Computed values

With HSE, we obtain for AgHg₂AlS₄ (I-42m) a least vertical distance from the electrons' band to the next, near its edge, in HSE06, up to 5 eV of 2.75 eV.